the Bethe-Salpeter equation (on r²SCAN's bands) predicts that K2Ga2Sb2O7 (P-3m1) has a total oscillator strength of the first bright exciton of 4.31 per nm³, a height of the lowest singlet exciton above the lowest triplet of 646.4 meV, a best-polarised oscillator strength of the first bright exciton of 6.5 per nm³, a binding energy of the lowest singlet exciton by the Bethe-Salpeter equation of 1.044 eV and a height of the first bright exciton above the lowest singlet of 0.000 meV.

the Bethe-Salpeter equation (on r²SCAN's bands) predicts that Rb2NaYI6 (Fm-3m) has a total oscillator strength of the first bright exciton of 3.36 per nm³, a height of the lowest singlet exciton above the lowest triplet of 124.9 meV, a binding energy of the lowest singlet exciton by the Bethe-Salpeter equation of 1.105 eV and a height of the first bright exciton above the lowest singlet of 413 meV.